DFT results

a-Nb0.66Si0.21Hf0.13O2.33 was studied in r2SCAN+rVV10 (remark: a learned potential made the glass), where its density equals 4.287 g/cm³, its Young's modulus equals 64.413 GPa, its mean coordination of the cations equals 5.220, its mean bond length equals 1.913 Å and its formation energy equals -2.954 eV/atom.
Within r2SCAN, Sc2GeTe4 (C2/m) is found to have a density of 5.33 g/cm³, an energy above competing phases of 49 meV/atom and a cohesive energy of 4.00 eV/atom.
Within r2SCAN, TiFePd6 (P4/mmm) is found to have a density of 10.56 g/cm³, an energy above competing phases of 2 meV/atom, a cohesive energy of 4.66 eV/atom and a states at Fermi level of 0.37 per eV per atom.
GaNbWO6 (Cmmm) was studied in r2SCAN, where its density equals 7.49 g/cm³, its energy above competing phases equals 48 meV/atom and its cohesive energy equals 6.17 eV/atom.
Within r2SCAN+rVV10, amorphous Si50K30Ge20 oxide (remark: a learned potential made the glass) is found to have a density of 2.628 g/cm³, a Young's modulus of 40.9 GPa, a mean coordination of the cations of 4.81, a mean bond length of 2.159 Å and a formation energy of -2.56 eV/atom.
Within r2SCAN+rVV10, a-Si0.82Al0.18OxNy (N/(N+O) = 0.23) (remark: a learned potential made the glass) is found to have a density of 2.54 g/cm³.
Y2S3 (R-3c) was studied in SCAN, where its density equals 3.59 g/cm³. In the lab, Y2S3 (δ, P21/m) shows a density of 3.87 g/cm³.
LaAg(IO3)4 (Cc) was studied in r2SCAN+rVV10, where its density equals 5.50 g/cm³, its energy above competing phases equals 7 meV/atom and its cohesive energy equals 3.55 eV/atom.